Mg2Sn3Se8 in P213
functional: r2SCAN+rVV10
volume: 25.9 Å³/atom

RuSrGe3 in P63/mmc, No. 194
functional: DFT (r2SCAN)
electrons per atom (filled shells, Ru 4d): 7.5
band centre from the Fermi level (filled shells, Ru 4d): -2.28 eV
electrons per atom (filled shells, Ge 4s): 1.5
band centre from the Fermi level (filled shells, Ge 4s): -8.53 eV
electrons per atom (filled shells, Ge 4p): 2.9
band centre from the Fermi level (filled shells, Ge 4p): -2.84 eV

HfLuSiOx glass (Hf:Lu:Si = 54:32:14)
functional: r2SCAN with HSE06's shift
remark: a learned potential made the glass
theoretical Tauc gap: 5.57 eV
refractive index at 633 nm: 1.981

MgCu2 (111) on top of cubic GeTe (111)
functional: r2SCAN+rVV10
remark: this method failed a lab check: work of separation
work of separation: 1.52 J/m²

MgRb2HF3(100) slab in Immm, No. 71, 8.1-Å-thick slab
functional: hybrid DFT (HSE06)
theoretical band gap: 4.49 eV

SnGe4 in R3m, at 3 GPa
functional: DFT (r2SCAN)
volume: 24.2 Å³/atom

ZnCa2Sb2 in Cmc21, No. 36
functional: DFT (r2SCAN)
powder d: 62.1 pm/V
largest d with pump and harmonic polarised alike: 123 pm/V
Miller ratio: 0.060 pm/V

InRhSm in P-62m, No. 189
functional: DFT (r2SCAN)
nearest neighbours (Rh–In): 2.75 Å
nearest neighbours (Sm–Rh): 3.03 Å

SnAg6Sr2 in P-3m1, No. 164
functional: DFT (r2SCAN)
field gradient Vzz (Sn): 9.50 ×10²¹ V/m²
field gradient's asymmetry (Sn): 0.00

Sr2CaPt7Al2 in R-3m
functional: DFT (r2SCAN)
states at the Fermi level: 0.36 per eV per atom

Hf4BN3 in Pm-3m, No. 221
functional: DFT (r2SCAN)
volume: 12.1 Å³/atom

cubic diamond (carbon), defect pair of substitutional N and substitutional B (N_C–B_C)
functional: hybrid DFT (HSE06)
binding energy (positive if they attract) (B_C(-1) + N_C(+1) → B_C–N_C(0)): 2.25 eV
binding energy (positive if they attract) (B_C(-1) + N_C(0) → B_C–N_C(-1)): 0.90 eV

SnGeTe2 in Pnma, No. 62, Te vacancy defect (Vac_Te)
functional: DD-RSH-CAM
remark: further charges may be stable
transition level above valence band (+2/0): 0.19 eV
transition level below conduction band (+2/0): 0.32 eV

cubic vacancy-ordered double perovskite rubidium hexaiodotellurate
functional: DFT (PBEsol)
remark: without LO-TO splitting
highest zone-center phonon: 164 cm-1

BiRh3Te in Pmc21, No. 26
functional: DFT (r2SCAN)
absorption of a small sphere in water (400 to 700 nm): 15 μm²/μm³
absorption of a small sphere in water (700 to 1350 nm): 4.2 μm²/μm³

PdIrMg2 in P4/mmm, No. 123
functional: DFT (r2SCAN)
interband ε2 (3 eV): 9.6
interband ε2 (5 eV): 5.6

Al2Ag7Sr3 in R-3m, No. 166
functional: DFT (r2SCAN)
volume: 22.3 Å³/atom

C16H14N4O6 in P21/c, No. 14, F at the O position (F_O), position 4e, fractional coordinates 0.17, 0.14, 0.02, with the crystal's decomposition phases as atomic reservoirs
functional: r2SCAN+rVV10 with HSE06 band edges
formation energy with Fermi level in mid gap: 2.17 eV

CuRbTe in C2/m, No. 12
functional: r2SCAN+rVV10
energy above hull: 3 meV/atom
cohesive energy: 3.17 eV/atom
density: 4.87 g/cm³
formation energy with spin-orbit coupling: -0.679 eV/atom

PtCs2H2 in I4/mmm, No. 139
functional: GW (G0W0 from PBEsol)
theoretical band gap: 2.48 eV

CaTl4Br6 in R-3c, No. 167
functional: r2SCAN+rVV10
electrons per atom (filled shells, Tl 6s): 2.0
band centre from the valence band top (filled shells, Tl 6s): -3.62 eV
electrons per atom (filled shells, Tl 6p): 0.8
electrons per atom (filled shells, Br 4p): 5.5
band centre from the valence band top (filled shells, Br 4p): -1.68 eV

VCe2Na3Se6 in C2/m, No. 12
functional: r2SCAN+rVV10
volume: 24.8 Å³/atom

brookite (titanium dioxide), C at the O position (C_O), 8c site (0.18, 0.51, 0.35), most favorable growth conditions for this defect
functional: r2SCAN with HSE06 band edges
remark: further charges may be stable
formation energy with Fermi level at valence band top (charge +4): -7.93 eV
formation energy with Fermi level at valence band top (charge 0): 4.08 eV
formation energy with Fermi level at valence band top (charge -1): 6.93 eV
formation energy with Fermi level at valence band top (charge -2): 9.51 eV

Cs3AlO3 in P21/c
functional: DFT (r2SCAN)
elastic constant (C11): 51.2 GPa
elastic constant (C12): 25.5 GPa
elastic constant (C13): 12.6 GPa
elastic constant (C22): 29.9 GPa
elastic constant (C23): 15.8 GPa
elastic constant (C33): 54.7 GPa